DFT results

Q: What does PET-OMat-S (machine-learned potential) give for La2Zn6Sn2Ge (Amm2, no. 38)?
A: The unit cell volume is 473.8 Å³, the number of atoms in the cell is 22 and the volume per atom is 21.54 Å³.

Q: What does DFT-r2SCAN give for Lu5Ge3 (P63/mcm)?
A: The volume of the unit cell is 364.2 Å³ and the number of atoms in the cell is 16.

Task: estimate the MACE-MPA-0 (machine-learned potential) result for LaY2NC2 (P-3m1).
Answer: cell volume 103.5 Å³, number of atoms in the cell 6 and volume per atom 17.24 Å³

Task: estimate the DFT-PBEsol result for AgCu2Al4 (Cmmm, no. 65).
Answer: volume of the conventional unit cell (Z = 2) 211.6 Å³

Task: estimate the r2SCAN-L result for Y2IrSi2 (P4/mbm).
Answer: unit cell volume (10 atoms) 188.9 Å³ and volume per atom 18.89 Å³

Q: What does LC-ωPBE give for KHF2 (R-3m)?
A: The unit cell volume (hexagonal axes, 12 atoms) is 212.2 Å³ and the volume per atom is 17.68 Å³.

Task: estimate the r2SCAN+SOC result for Cu6SnWSe4S4 (Imm2).
Answer: unit cell volume 673.8 Å³ and number of atoms in the cell 32

Task: estimate the DFT (LDA) result for CF4 (tetrafluoromethane) (C2/c, no. 15).
Answer: unit cell volume (20 atoms) 218.1 Å³

Q: What does optB86b-vdW give for In3Ga (Cmmm, no. 65)?
A: The cell volume V (8 atoms) is 196.8 Å³ and the volume per atom is 24.60 Å³.

Task: estimate the DFT-PBE result for MgPtCuIn3 (C2, no. 5).
Answer: unit-cell volume (12 atoms) 240.5 Å³ and volume per atom 20.04 Å³

Task: estimate the DFT-r2SCAN result for La3Zn2Si3 (Cmcm).
Answer: conventional cell volume (Z = 4) 748.2 Å³

Task: estimate the DFT-r2SCAN result for L10 TaIr.
Answer: volume of the unit cell 31.66 Å³ and number of formula units Z 1

Q: What does GFN1-xTB (tight binding) give for InAl3P3As (P3m1)?
A: The unit cell volume (8 atoms) is 181.3 Å³ and the volume per atom is 22.66 Å³.

Q: What does DFT-r2SCAN give for Co3Be5 (Im-3m, no. 229)?
A: The unit cell volume is 133.0 Å³ and the number of atoms in the cell is 16.

Q: What does DFT-r2SCAN give for PdTe (palladium monotelluride) (F-43m, no. 216)?
A: The unit-cell volume is 215.4 Å³, the number of formula units Z is 4 and the volume per atom is 26.93 Å³.

Task: estimate the PET-OMat-S (machine-learned potential) result for CdZnS2 (P3m1, no. 156).
Answer: unit cell volume 92.43 Å³ and number of atoms in the cell 4

Q: What does DFT-r2SCAN give for YSc2Si4 (Immm)?
A: The unit cell volume is 257.9 Å³, the number of atoms in the cell is 14 and the volume per atom is 18.42 Å³.

Task: estimate the DFT-PBE result for Ni (nickel).
Answer: cell volume 44.19 Å³ and number of atoms in the cell 4

Task: estimate the PET-OMAD-S (machine-learned potential) result for Ga2S2Te (I4_1md, no. 109).
Answer: unit cell volume (20 atoms) 501.9 Å³

Task: estimate the r2SCAN+rVV10 result for cubic Laves phase LuAl2 (Fd-3m).
Answer: unit-cell volume 453.8 Å³ and number of formula units Z 8

Q: What does DFT-r2SCAN give for Ti3WIr2 (P4/mmm, no. 123)?
A: The unit cell volume is 90.89 Å³ and the number of atoms in the cell is 6.

Q: What does DFT-r2SCAN give for Sc2Be4C5 (C2/m)?
A: The conventional cell volume (Z = 2) is 202.2 Å³.

Task: estimate the DFT-HSE06 result for FrCsKNbO4 (I-4, no. 82).
Answer: unit cell volume (16 atoms) 391.0 Å³ and volume per atom 24.44 Å³

Task: estimate the DFT-r2SCAN result for Fe8Al2Si (C2/m, no. 12).
Answer: unit cell volume 263.1 Å³ and number of formula units Z 2

Q: What does r2SCAN+rVV10 give for LiCu2Bi7Sb2 (R3m, no. 160)?
A: The conventional cell volume (hexagonal axes) is 1045 Å³ and the number of atoms in the cell is 36.

Q: What does DFT-PBEsol give for Sr2ZnWO6 (strontium zinc tungstate) (Fm-3m, no. 225)?
A: The unit cell volume (Z = 4) is 495.1 Å³ and the volume per atom is 12.38 Å³.

Q: What does DFT-r2SCAN give for GaAl2BAs4 (P3m1, no. 156)?
A: The volume of the unit cell is 164.8 Å³ and the number of atoms in the cell is 8.

Task: estimate the PET-MAD-S 1.6 (machine-learned potential) result for Ga8Sn (I4/mmm, no. 139).
Answer: unit-cell volume (Z = 2) 344.4 Å³

Task: estimate the r2SCAN+U result for TiVO4 (P-1, no. 2).
Answer: unit-cell volume (Z = 2) 121.0 Å³

Task: estimate the PET-MAD-S 1.6+D3(BJ) (machine-learned potential) result for Al6AsP2Sb3 (Cm).
Answer: cell volume 596.6 Å³ and number of atoms in the cell 24

Task: estimate the DFT-PBE result for PtPdGeSi (Pm).
Answer: unit cell volume 129.2 Å³ and number of formula units Z 2

Q: What does DFT-r2SCAN give for MgCd3HgSeTe4 (Cm)?
A: The unit cell volume (20 atoms) is 674.1 Å³.